First-principles data

KTl2CeOF5 (I4mm) by r²SCAN -> distance to the next conduction band 0.09 eV, hole mass 6.3 m_e, hole density of states mass 9.4 m_e, effective density of valence states at 300 K 7.2e+20 per cm³, distance to the next valence band 0.29 eV
NaRa$_2$AmO$_6$ (Fm$\bar{3}$m) by r²SCAN -> distance to the next conduction band 0.00 eV, distance to the next valence band 0.71 eV
Rb2NaTmCl6 (Fm-3m) by r2SCAN+rVV10 -> distance to the next conduction band 0.01 eV, hole mass 2.2 m_e, hole density of states mass 8.5 m_e, effective density of valence states at 300 K 6.2e+20 per cm³